Calculated properties

Task: estimate the r²SCAN result for La₃Ir₂CuIn₃ (P6̄2m).
Answer: La 5d electron count per atom (filled states) 2.2, E_F-referenced center of mass of the occupied La 5d partial DOS -2.48 eV, La 4f electron count per atom (filled states) 0.2, E_F-referenced center of mass of the occupied La 4f partial DOS -1.65 eV, Ir 5d electron count per atom (filled states) 8.1 and E_F-referenced center of mass of the occupied Ir 5d partial DOS -2.22 eV

Q: What does r2SCAN+rVV10 give for Ag₂CdGeTe₃Se (Cm)?
A: The Ge 4p electron count per atom (filled states) is 2.4, the Te 5s electron count per atom (filled states) is 1.8, the normalized first moment of the occupied Te 5s projected density of states about the VBM is -11.36 eV, the Te 5p electron count per atom (filled states) is 4.6, the normalized first moment of the occupied Te 5p projected density of states about the VBM is -2.73 eV and the Se 4p electron count per atom (filled states) is 4.7.

Q: What does r2SCAN+rVV10 give for C₄H₅N₉Zn (P2₁/c)?
A: The Zn 3d electron count per atom (filled states) is 9.9, the normalized first moment of the occupied Zn 3d projected density of states about the VBM is -4.91 eV, the C 2p electron count per atom (filled states) is 2.6, the normalized first moment of the occupied C 2p projected density of states about the VBM is -5.54 eV, the N 2p electron count per atom (filled states) is 3.4 and the normalized first moment of the occupied N 2p projected density of states about the VBM is -4.25 eV.

Task: estimate the r²SCAN result for La₃Ag₂Al₇ (R3̄m).
Answer: La 5d electron count per atom (filled states) 2.4, E_F-referenced center of mass of the occupied La 5d partial DOS -2.04 eV, La 4f electron count per atom (filled states) 0.1, E_F-referenced center of mass of the occupied La 4f partial DOS -1.44 eV, Ag 4d electron count per atom (filled states) 9.7 and E_F-referenced center of mass of the occupied Ag 4d partial DOS -5.70 eV

Task: estimate the r²SCAN result for manganese ferrocyanide (Mn₂Fe(CN)₆) (P3̄1m).
Answer: Mn 3d electron count per atom (filled states) 5.2, normalized first moment of the occupied Mn 3d projected density of states about the VBM -2.00 eV, Fe 3d electron count per atom (filled states) 6.8, normalized first moment of the occupied Fe 3d projected density of states about the VBM -2.19 eV, C 2p electron count per atom (filled states) 2.4 and normalized first moment of the occupied C 2p projected density of states about the VBM -4.48 eV

Q: What does r²SCAN give for LaCrSi₂ (Cmcm)?
A: The Si 3p electron count per atom (filled states) is 2.9 and the E_F-referenced center of mass of the occupied Si 3p partial DOS is -3.31 eV.

Task: estimate the r²SCAN result for K₃Al₄(PO₄)₂F₉ (P2₁/m).
Answer: K 3p electron count per atom (filled states) 6.0, normalized first moment of the occupied K 3p projected density of states about the VBM -11.08 eV, Al 3p electron count per atom (filled states) 0.6, normalized first moment of the occupied Al 3p projected density of states about the VBM -5.29 eV, P 3p electron count per atom (filled states) 1.1 and normalized first moment of the occupied P 3p projected density of states about the VBM -5.00 eV

Q: What does r²SCAN give for Ca₂SnN (P2₁/m)?
A: The Sn 5s electron count per atom (filled states) is 1.7, the E_F-referenced center of mass of the occupied Sn 5s partial DOS is -6.58 eV, the Sn 5p electron count per atom (filled states) is 2.9, the E_F-referenced center of mass of the occupied Sn 5p partial DOS is -1.66 eV, the N 2p electron count per atom (filled states) is 4.9 and the E_F-referenced center of mass of the occupied N 2p partial DOS is -1.07 eV.

Q: What does r²SCAN give for YRh₄Sn₃ (R3̄m)?
A: The Y 4d electron count per atom (filled states) is 2.0, the E_F-referenced center of mass of the occupied Y 4d partial DOS is -2.96 eV, the Rh 4d electron count per atom (filled states) is 8.5, the E_F-referenced center of mass of the occupied Rh 4d partial DOS is -2.68 eV, the Sn 5s electron count per atom (filled states) is 1.3 and the E_F-referenced center of mass of the occupied Sn 5s partial DOS is -8.62 eV.

Q: What does r2SCAN+rVV10 give for C10H12MnN6O2Se2 (P21/c)?
A: The Mn 3d electron count per atom (filled states) is 5.2, the normalized first moment of the occupied Mn 3d projected density of states about the VBM is -1.71 eV, the C 2p electron count per atom (filled states) is 2.4, the normalized first moment of the occupied C 2p projected density of states about the VBM is -6.07 eV, the O 2p electron count per atom (filled states) is 5.1 and the normalized first moment of the occupied O 2p projected density of states about the VBM is -5.80 eV.

Q: What does r²SCAN give for Ag5Au4Ga (P-1)?
A: The Ga 4p electron count per atom (filled states) is 2.5 and the E_F-referenced center of mass of the occupied Ga 4p partial DOS is -3.82 eV.

Q: What does r²SCAN give for Ni₂RhAl₃ (P4/mmm)?
A: The Ni 3d electron count per atom (filled states) is 9.0, the E_F-referenced center of mass of the occupied Ni 3d partial DOS is -2.40 eV, the Rh 4d electron count per atom (filled states) is 8.5, the E_F-referenced center of mass of the occupied Rh 4d partial DOS is -3.42 eV, the Al 3p electron count per atom (filled states) is 2.3 and the E_F-referenced center of mass of the occupied Al 3p partial DOS is -4.60 eV.

Q: What does r²SCAN give for HfPd₆Ga (P4/mmm)?
A: The Ga 4p electron count per atom (filled states) is 1.9 and the E_F-referenced center of mass of the occupied Ga 4p partial DOS is -3.91 eV.

Task: estimate the r²SCAN result for Gd₂Co₁₂P₇ (P6̄).
Answer: Gd 5d electron count per atom (filled states) 2.6, Gd 4f electron count per atom (filled states) 7.1, E_F-referenced center of mass of the occupied Gd 4f partial DOS -4.53 eV, Co 3d electron count per atom (filled states) 7.9, E_F-referenced center of mass of the occupied Co 3d partial DOS -2.34 eV and P 3p electron count per atom (filled states) 3.7

Task: estimate the r²SCAN result for TbRuGe (Pnma).
Answer: Ge 4p electron count per atom (filled states) 2.8 and E_F-referenced center of mass of the occupied Ge 4p partial DOS -3.11 eV

Task: estimate the r²SCAN result for MgPt₈In₂ (Immm).
Answer: Pt 5d electron count per atom (filled states) 9.0, E_F-referenced center of mass of the occupied Pt 5d partial DOS -3.13 eV, In 5s electron count per atom (filled states) 1.2, E_F-referenced center of mass of the occupied In 5s partial DOS -6.27 eV, In 5p electron count per atom (filled states) 2.1 and E_F-referenced center of mass of the occupied In 5p partial DOS -4.03 eV